DFT results

Within GGA-PBEsol, orthorhombic Cs₃RbC₄O₄ (space group #38) is found to have a unit cell volume of 486.1 Å³ and a number of formula units Z of 2. Within MACE-MPA-0 (machine-learned potential), tetragonal Au₃TaTe₄ (space group #111) (remark: doubtful: it relaxed to a cell whose proportions differ from the given one's by over 8%) is found to have a unit cell volume of 249.5 Å³, a number of atoms in the cell of 8 and a volume per atom of 31.19 Å³. Within r2SCAN+rVV10, triclinic ReS₂O₉Cl (space group #2) is found to have a unit cell volume of 383.5 Å³ and a number of formula units Z of 2. Within r²SCAN, rhombohedral MnHfO₃ (space group #148) is found to have a unit cell volume (hexagonal axes) of 363.0 Å³ and a number of atoms in the cell of 30.